Computed values

According to PET-MAD-S 1.6 (machine-learned potential), BaMg2InGa (Fmm2, orthorhombic) has a volume of the conventional unit cell of 556.6 Å³ and a number of atoms in the cell of 20. At the Stillinger-Weber (force field) level, Cd2TeSe (Pmc21, orthorhombic) shows a volume of the conventional unit cell of 245.7 Å³ and a number of formula units Z of 2. According to GFN1-xTB (tight binding), elemental silver (Ag) (Im-3m, cubic) has a volume of the conventional unit cell of 38.09 Å³, a number of atoms in the cell of 2 and a volume per atom of 19.05 Å³. At the hybrid DFT (HSE06) level, Hg3MgTe4 (R3m) shows a volume of the conventional unit cell (hexagonal axes) of 837.9 Å³ and a number of formula units Z of 3. According to hybrid DFT (HSE06), LuBiO3 (R3c, rhombohedral) has a volume of the conventional unit cell (hexagonal axes) of 472.2 Å³ and a number of atoms in the cell of 30. According to r²SCAN+rVV10, Rb2BaZn2Se4 (C2/m) has a volume of the conventional unit cell (Z = 2) of 557.1 Å³ and a volume per atom of 30.95 Å³. According to r²SCANh, alpha-quartz germanium oxide has a volume of the conventional unit cell of 122.0 Å³ and a number of atoms in the cell of 9. At the DFT (PBEsol) level, Ag2AlBSe4 (I-4, tetragonal) shows a volume of the conventional unit cell of 341.1 Å³ and a number of formula units Z of 2. According to PET-OMat-S (machine-learned potential), InGa2Al2P5 (R3m, rhombohedral) has a volume of the conventional unit cell (hexagonal axes, 30 atoms) of 657.6 Å³. According to DFT (r2SCAN), CsAgCdF6 (Imma) has a volume of the conventional unit cell of 634.3 Å³ and a number of formula units Z of 4. According to DFT (r2SCAN), Sr3InGe3 (C2/m, monoclinic) has a volume of the conventional unit cell (Z = 4) of 789.9 Å³. According to TM, InB4P5 (R3m, rhombohedral) has a volume of the conventional unit cell (hexagonal axes) of 407.1 Å³ and a number of atoms in the cell of 30.